{"formula": "KMnMo2O8", "sg": "No. 12", "xc": "PBE+U", "magnetic moment [μB per formula unit]": 0.00}
{"formula": "LaVP2", "sg": "No. 129", "xc": "r²SCAN+rVV10", "total magnetic moment [μB per formula unit]": 1.99}
{"formula": "Sb3AsTe3", "sg": "No. 166", "xc": "DFT (r2SCAN)", "total magnetic moment per formula unit [μB]": 0.00}
{"formula": "MgHg3S4", "sg": "P-43m", "xc": "r²SCAN+rVV10", "net moment m per formula unit [μ_B]": 0.00}
{"formula": "Na2B3C3", "sg": "No. 189", "xc": "DFT (r2SCAN)", "magnetic moment per formula unit [μB]": 0.00}
{"formula": "Mn2Cr2Ta2O9", "sg": "No. 15", "xc": "DFT (r2SCAN)", "remark": "another spin order may be lower", "net moment [μB/formula unit]": 18.0}
{"formula": "Fe2Co3Pt3", "sg": "P-4m2", "xc": "DFT (PBE)", "remark": "another spin order may be lower", "net moment m per formula unit [μ_B]": 11.87}
{"formula": "SrMg3SnN4", "sg": "No. 8", "xc": "hybrid DFT (HSE06)", "net magnetic moment [μB per formula unit]": 0.00}
{"formula": "Cs2C9", "sg": "No. 191", "xc": "r²SCAN+rVV10", "net moment [μB/formula unit]": 0.00}
{"formula": "TaCuAl", "sg": "No. 38", "xc": "DFT (r2SCAN)", "net moment m per formula unit [μ_B]": 0.00}
{"formula": "Sc2CoPd", "sg": "No. 123", "xc": "WC", "remark": "other calculations of this phase find no net moment", "net moment per formula unit [μB]": 0.57}
{"formula": "Pr2FeAl4Si2", "sg": "No. 139", "xc": "DFT-LDA", "remark": "4f moments left out", "magnetic moment per formula unit [μB]": 0.00}
{"formula": "ZrOsP", "sg": "No. 62", "xc": "OFR2", "M_tot [μB per formula unit]": 0.00}
{"formula": "LiAlF4", "sg": "P21/c", "xc": "r²SCAN+rVV10", "magnetic moment [μB per formula unit]": 0.00}
{"formula": "UAsTe", "sg": "No. 129", "xc": "r²SCAN+SOC", "net magnetic moment [μB per formula unit]": 2.31}
{"formula": "LiLaSi2S6", "sg": "C2", "xc": "DFT (r2SCAN)", "net moment m per formula unit [μ_B]": 0.00}
{"formula": "Y6O8(O2)", "sg": "No. 164", "xc": "DFT (r2SCAN)", "magnetic moment [μB/formula unit]": 0.00}
{"formula": "HfNb3Cr8", "sg": "P3m1", "xc": "DFT (r2SCAN)", "total magnetic moment [μB/formula unit]": 0.08}
{"formula": "La2Co2NiPt", "sg": "Imm2", "xc": "DFT (r2SCAN)", "remark": "another spin order may be lower", "total magnetic moment per formula unit [μB]": 3.01}
{"formula": "NiAuO2(NO3)", "sg": "No. 2", "xc": "r²SCAN+rVV10", "remark": "the magnetic order is undecided", "net moment [μB/formula unit]": 0.50}
{"formula": "Mn4RuGe", "sg": "Cmmm", "xc": "DFT (r2SCAN)", "magnetic moment per formula unit [μB]": 0.00}
{"formula": "Gd(NO3)(OH)2", "sg": "No. 4", "xc": "rVV10", "net magnetic moment [μB/formula unit]": 7.00}
{"formula": "Nb3Se2", "sg": "No. 139", "xc": "vdW-DF3-opt2", "magnetic moment [μB per formula unit]": 0.00}
{"formula": "CuCrF6", "sg": "No. 148", "xc": "r²SCAN+U", "magnetic moment [μB per formula unit]": 1.00}
{"formula": "CsCuTe2", "sg": "No. 47", "xc": "DFT (r2SCAN)", "total spin moment [μB/formula unit]": 0.00}
{"formula": "Cs3Ni2ZnF9", "sg": "No. 194", "xc": "PBE+U", "remark": "another spin order may be lower", "net moment m per formula unit [μ_B]": 4.00}
{"formula": "MnFePt4Ni4", "sg": "No. 10", "xc": "PBEsol+SOC", "remark": "not the ground state", "net moment m per formula unit [μ_B]": 9.32}
{"formula": "Li2HgCd", "sg": "No. 216", "xc": "DFT (PBEsol)", "total spin moment per formula unit [μB]": 0.00}
{"formula": "CrTa4NbGe6", "sg": "No. 10", "xc": "hybrid DFT (HSE06)", "remark": "another spin order may be lower", "magnetic moment [μB/formula unit]": 2.96}
{"formula": "rock salt ScN", "sg": "No. 225", "xc": "DFT (r2SCAN)", "magnetic moment [μB per formula unit]": 0.00}
{"formula": "Li6O2(O2)", "sg": "P3112", "xc": "DFT (r2SCAN)", "magnetic moment per formula unit [μB]": 0.00}
{"formula": "Co2RuO4", "sg": "No. 44", "xc": "DFT (r2SCAN)", "M_tot [μB per formula unit]": 0.00}